{"compound": "Hf3 N4 V1", "space_group": "Pmm2, orthorhombic", "method": "PBEsol", "lowest optical phonon at the zone centre (negative if imaginary) [cm⁻¹]": 129.4, "electron-phonon coupling constant λ": 0.608, "electrons' mean free path at 300 K [nm]": 3.077}
{"compound": "CoN2", "space_group": "Pnnm", "method": "r2SCAN+SOC", "computed band gap [eV]": 0.00}